Calculated properties

When the (001) surface of CaSn2O4 (space group Imma) (ending in Sn over 2 O, from the bulk band edges) is calculated with DFT-HSE06, the conduction band minimum below the vacuum level is 1.50 eV.
We ran r2SCAN+U on the (1-10) face of triclinic BaMoF6 (space group P-1) (terminated by F over F and F, from the bulk band edges) and found that its conduction band minimum below the vacuum level is 5.09 eV.
When the (101) face of tetragonal Ba2Mn2OSe2F2 (space group I4/mmm) (terminated by Ba over F, from the bulk band edges) is calculated with DFT-r2SCAN, the conduction band minimum below the vacuum level is 1.06 eV.
We ran DFT-r2SCAN on the (10-11) face of hexagonal SrCuAs (space group P6_3/mmc) (terminated by half a plane of Sr over Cu, from the bulk band edges) and found that its conduction band minimum below the vacuum level is 2.01 eV.
We ran r2SCAN+U on the (110) face of pyroxene NaMnGe2O6 (terminated by O over MnO, from the bulk band edges) and found that its conduction band minimum below the vacuum level is 4.95 eV.
When the (10-1) face of monoclinic Ca5CoO6 (space group C2/m) (terminated by Ca5CoO6 over Ca5CoO6, from the bulk band edges) is calculated with DFT-HSE06, the conduction band minimum below the vacuum level is 0.34 eV.
When the (010) face of monoclinic LaTaN2O (space group P2_1/m) (d_slab = 3.9 Å) is calculated with DFT-HSE06, the conduction band minimum below the vacuum level is 1.26 eV.
When the (10-10) face of hexagonal Ba3Co(CN)3 (space group P6_3/m) (terminated by N over Ba, from the bulk band edges) is calculated with DFT-HSE06, the conduction band minimum below the vacuum level is 0.82 eV.